Computed values

A neutral Ca monovacancy (VCa) (4-fold site) in NbCa$_3$N$_3$ (space group Cmcm) (28-atom supercell) was studied in HSE06, where its theoretical gap between filled and empty levels equals 0.000 eV and its largest spin moment on one atom equals 0.116 μB.
A neutral As-on-Ga antisite defect (AsGa) (site 1 of 2) in ordered In$_{0.5}$Ga$_{0.5}$As (space group Pmm2) (24-atom supercell) was studied in HSE06, where its theoretical gap between filled and empty levels equals 0.000 eV.
Li on the Si site (LiSi) in SiO$_2$ (space group I$\bar{4}$2d) (12.5% Li doping) was studied in r²SCANh (remark: doubtful: the k-mesh, or the interpolation on it, may be too coarse), where its theoretical gap between filled and empty levels equals 0.360 eV.
Within DD-RSH-CAM, Pb on the Ga site (PbGa) (site 2 of 4) in delta-GaSe (space group P6$_3$mc) (1 in every 24 substituted) is found to have a theoretical gap between filled and empty levels of 0.373 eV and a largest spin moment on one atom of 0.126 μB.
Within PBEsol, GaIn$_5$P$_5$Sb (space group Pmm2) is found to have a theoretical gap between filled and empty levels of 0.056 eV.
A neutral I interstitial in ZrS2I2 (space group P-1) (30-atom cell) was studied in rVV10, where its theoretical gap between filled and empty levels equals 0.000 eV.
Within rev-vdW-DF2, P substituting for Se in stannite Cu2CdSnSe4 (space group I-42m) (1 in 16) is found to have a theoretical gap between filled and empty levels of 0.000 eV.
Within HSE06, Al on the Sn site (AlSn) (next to 3 Ge and 1 Si) in ordered Sn$_{0.125}$Ge$_{0.4375}$Si$_{0.4375}$ (space group Pm) (1 in every 4 substituted) is found to have a theoretical gap between filled and empty levels of 0.000 eV.
Within r²SCAN+D3(BJ), Bi substituting for Sn (next to 6 Se) in Sn2Ge2S3Se5 (space group P3m1) (1 in 6) is found to have a theoretical gap between filled and empty levels of 0.000 eV.
Within PBEsol, Be on the Mg site (BeMg) in cubic Mg$_2$Ge (1 in every 32 substituted) is found to have a theoretical gap between filled and empty levels of 0.069 eV.
Within TM, I on the Te site (ITe) in HgTe (space group F$\bar{4}$3m) (25% I doping) is found to have a theoretical gap between filled and empty levels of 0.000 eV.
Within r²SCAN, As on the O site (AsO) (site 5 of 6) in TiHf$_3$Sr$_4$O$_{12}$ (space group P$\bar{1}$) (1 in every 24 substituted) is found to have a theoretical gap between filled and empty levels of 1.091 eV.
Within PBEsol, a neutral S monovacancy (VS) (site 1 of 3) in a sheet of PtHf$_2$S$_3$Se$_3$ (27-atom supercell) is found to have a theoretical gap between filled and empty levels of 0.245 eV.
Br substituting for Te (site 4 of 4) in Ga8Te4SeS3 (space group Pm) (1 in 8) was studied in rVV10, where its theoretical gap between filled and empty levels equals 0.000 eV.
Within rVV10, cinnabar-type CdTe (space group P3121) is found to have a theoretical gap between filled and empty levels of 0.000 eV.
ordered In$_{0.75}$Ga$_{0.25}$As (space group Cm) was studied in SOGGA11, where its theoretical gap between filled and empty levels equals 0.000 eV.